Simulation summary

With DFT-r2SCAN, we obtain for UCrC2 [Pnma] a number of electrons in occupied 6d states per U atom of 2.8, a number of electrons in occupied 5f states per U atom of 2.7, a normalized first moment of the occupied U 5f projected density of states about EF of -1.52 eV, a number of electrons in occupied 3d states per Cr atom of 4.8, a normalized first moment of the occupied Cr 3d projected density of states about EF of -2.62 eV and a number of electrons in occupied 2p states per C atom of 3.0.
Calculations on trigonal Ac3Mg2TaO9 [P-3m1] with DFT-r2SCAN yield a number of electrons in occupied 2p states per O atom of 5.0 and an O 2p-band center vs. VBM (occupied states) of -2.18 eV.